Simulation summary

formula  symmetry  method  result
Sc3Ga5BAl3N12  P31m, no. 157  r²SCAN  unit-cell volume 271.9 Å³; number of formula units Z 1
Ga3InP2As2  R3m, no. 160  MACE-MPA-0 (machine-learned potential)  unit-cell volume (hexagonal axes) 568.4 Å³; number of formula units Z 3; volume per atom 23.68 Å³
SnPd2Ba  R-3m, no. 166  HSE06  unit-cell volume (hexagonal axes, 12 atoms) 312.8 Å³; volume per atom 26.06 Å³
Pb2ScO3F  P4/nmm  MS-PBEl  unit-cell volume 225.0 Å³; number of atoms in the cell 14
MgAu4Zn2Al  R-3m  r²SCAN  unit-cell volume (hexagonal axes, Z = 3) 387.4 Å³
InAl3V2Hf  Fmm2, no. 42  r²SCAN  unit-cell volume (28 atoms) 459.5 Å³; volume per atom 16.41 Å³
L10 titanium aluminide  -  BEEF-vdW  unit-cell volume 32.32 Å³; number of formula units Z 1
SnLaO  P4/nmm, no. 129  PBEsol  unit-cell volume 135.9 Å³; number of atoms in the cell 6
Sr2HgPAs  Cmc21  BLYP  unit-cell volume 598.1 Å³; number of formula units Z 4
SnNiNa2Te4  I-4, no. 82  r²SCAN  unit-cell volume 498.2 Å³; number of atoms in the cell 16
PbGe3  C2/m  r²SCAN  unit-cell volume (16 atoms) 434.6 Å³
BaCoP2O7  P-1  r2SCAN+U  unit-cell volume (22 atoms) 288.9 Å³